First-principles data

BaSrMgSn in F4̄3m was studied in r²SCAN, where its mean atomic volume equals 36.3 Å³ per atom.

Within r²SCAN, Ca₂W₃O₈ in Cm is found to have a NLO coefficient d_powder of 15.3 pm/V, a d_max for E(2ω) ∥ E(ω) of 26.4 pm/V and a Miller's delta of 0.147 pm/V.

Within r²SCAN+SOC, WCrIr6 in P-6m2 is found to have a magnetocrystalline anisotropy K of -3.77 MJ/m³, a magnetic anisotropy energy (MAE) of -2.7 meV per magnetic atom and a spin magnetisation of 0.15 T.

Within r²SCAN shifted to the HSE06 gap, BaMgBe2(BO3)2F2 in P-3c1 is found to have an optical absorption edge at 1 μm⁻¹ (direct transitions only) of 8.39 eV, a calculated absorption onset relative to the band gap of 0.15 eV, an optical absorption edge at 10 μm⁻¹ (direct transitions only) of 8.84 eV, a direct absorption coefficient at 589 nm of 0.00 per μm and a photovoltaic efficiency limit of a 0.5 μm film from direct optical transitions of 0.0 %.